{"compound": "Ca₃BN₃", "space_group": "P4/mmm", "method": "r2SCAN, harmonic, at constant volume", "harmonic heat capacity at 298 K by r2SCAN [J/(mol K)]": 132.3}
{"compound": "indium orthovanadate (InVO₄)", "space_group": "I4₁/a", "method": "r2SCAN, harmonic, at constant volume", "harmonic heat capacity at 298 K by r2SCAN [J/(mol K)]": 111.0}
{"compound": "ZnLa₄Te₃", "space_group": "Cmmm", "method": "r2SCAN+rVV10, harmonic, at constant volume", "harmonic heat capacity at 298 K by r2SCAN [J/(mol K)]": 195.2}
{"compound": "Pt₂SrAs₂", "space_group": "P2₁/c", "method": "r2SCAN+rVV10, harmonic, at constant volume", "harmonic heat capacity at 298 K by r2SCAN [J/(mol K)]": 120.5}
{"compound": "AlBeCuSi₂S₇", "space_group": "P3₁", "method": "r2SCAN, harmonic, at constant volume", "harmonic heat capacity at 298 K by r2SCAN [J/(mol K)]": 246}
{"compound": "B11 TiAg", "space_group": "P4/nmm", "method": "r2SCAN, harmonic, at constant volume", "harmonic heat capacity at 298 K by r2SCAN [J/(mol K)]": 46.8}
{"compound": "W₂Y₃SbO₁₂", "space_group": "P2", "method": "r2SCAN, harmonic, at constant volume", "harmonic heat capacity at 298 K by r2SCAN [J/(mol K)]": 346}
{"compound": "Al4Sb3As", "space_group": "P-43m", "method": "r2SCAN+rVV10, harmonic, at constant volume", "harmonic heat capacity at 298 K by r2SCAN [J/(mol K)]": 180.0}